compound, symmetry, functional, result
tetragonal ordered Ta₀.₅Nb₂.₅W, No. 139, DFT (r2SCAN), first-neighbor distance r(Nb–W) 2.79 angstrom; shortest Nb–Nb distance 2.86 angstrom; first-neighbor distance r(Ta–Nb) 2.86 angstrom
BaPtAgSn2, P4/nmm, DFT (r2SCAN), real part of the dielectric constant at a wavelength of 633 nm -6.9; imaginary part of the relative permittivity at 633 nm 14